compound; symmetry; functional; result
Y₃Au₄Ga₂; No. 12; r2SCAN; "number of 4p electrons per gallium atom in filled states 2.6; mean energy of the filled gallium 4p states measured from the Fermi level -2.74 eV"
Y4SnS2; Cmcm; r²SCAN+rVV10; "number of 4d electrons per yttrium atom in filled states 2.1; mean energy of the filled yttrium 4d states measured from the Fermi level -2.50 eV; number of 5s electrons per tin atom in filled states 1.3; mean energy of the filled tin 5s states measured from the Fermi level -7.47 eV; number of 5p electrons per tin atom in filled states 3.2; mean energy of the filled tin 5p states measured from the Fermi level -2.05 eV"
RbRe₂O₄F₇; No. 13; r²SCAN+rVV10; "number of 4p electrons per rubidium atom in filled states 6.0; centre of gravity of the occupied Rb 4p states with respect to the top of the valence band -6.66 eV; number of 5d electrons per rhenium atom in filled states 3.7; centre of gravity of the occupied Re 5d states with respect to the top of the valence band -4.62 eV; number of 2p electrons per oxygen atom in filled states 4.5; centre of gravity of the occupied O 2p states with respect to the top of the valence band -1.95 eV"
Tl₂AsOF₅; No. 107; r²SCAN+rVV10; "number of 4p electrons per arsenic atom in filled states 1.0; centre of gravity of the occupied As 4p states with respect to the top of the valence band -6.78 eV; number of 2p electrons per oxygen atom in filled states 4.9; centre of gravity of the occupied O 2p states with respect to the top of the valence band -1.74 eV; number of 2p electrons per fluorine atom in filled states 5.5; centre of gravity of the occupied F 2p states with respect to the top of the valence band -4.54 eV"